First-principles data

monoclinic NiMo2O7 (P2/c)
functional: r2SCAN+U+rVV10
net magnetic moment: 0.00 μB/formula unit

orthorhombic BiCdSe2Br (Pnma)
functional: r2SCAN+rVV10
net magnetic moment per formula unit: 0.00 μB

cubic Co3InC (Pm-3m)
functional: r2SCAN
net moment: 3.0 μB per formula unit

CoCu5 (P2/m)
functional: PBEsol
remark: another spin order may be lower
magnetic moment per formula unit: 1.29 μB

rhombohedral Ba6Ni5O15 (R32)
functional: AK13
magnetic moment: 2.00 μB per formula unit

trigonal TiCO3 (P-3)
functional: r2SCAN+U+rVV10
magnetic moment per formula unit: 0.00 μB

Hg7CdZn24S32 (Cm)
functional: r2SCANh
magnetic moment: 0.00 μB per formula unit

hexagonal Laves phase GdRu2
functional: PBEsol
net magnetic moment per formula unit: 6.83 μB

triclinic Ca4Ni3Sc(P2O7)4 (P1)
functional: r2SCAN+U
remark: the magnetic order is undecided
net magnetic moment: 3.00 μB per formula unit

tetragonal HoSb2O4Cl (P4/mmm)
functional: WC
remark: another spin order may be lower
total magnetic moment: 4.01 μB/formula unit

spinel manganese thiochromite (Fd-3m)
functional: revPBE
magnetic moment: 6.00 μB/formula unit

RbPt4Si4 (I4/m)
functional: r2SCAN
total spin moment per formula unit: 0.00 μB

rhombohedral Ba2HgO3 (R-3m)
functional: HSE06
total spin moment per formula unit: 0.00 μB

tetragonal Hf2TiTe2 (I4/mmm)
functional: r2SCAN+D4
remark: the magnetic order is undecided
magnetic moment: 0.00 μB/formula unit

hexagonal Co6TiSiGe5 (P6mm)
functional: r2SCAN
remark: another spin order may be lower
total spin moment per formula unit: 3.66 μB

cubic Ta7Bi (Pm-3)
functional: r2SCAN
net moment per formula unit: 0.00 μB

TiNb3Co8Al4 (Pm-3m)
functional: rSCAN
remark: another spin order may be lower
net magnetic moment: 7.00 μB/formula unit

CsCoFeO4 (P312)
functional: r2SCAN+U
magnetic moment: 0.00 μB per formula unit

tetragonal Ni3Pd5 (P4/mmm)
functional: r2SCAN
magnetic moment per formula unit: 4.42 μB

tetragonal FeRhAl2 (P4/mmm)
functional: PBEsol
magnetic moment: 0.38 μB/formula unit

rhombohedral Ta2Cr3Fe (R-3m)
functional: r2SCAN
magnetic moment: 3.37 μB per formula unit

MnFe2CoB2 (Cm)
functional: PBEsol
remark: another spin order may be lower
net moment: 4.98 μB per formula unit

B20 chromium monogermanide (P2_13)
functional: WC
remark: other calculations of this phase find no net moment
net magnetic moment: 0.74 μB/formula unit

YRh3Si2 (Cmmm)
functional: r2SCAN+rVV10
net moment: 0.00 μB per formula unit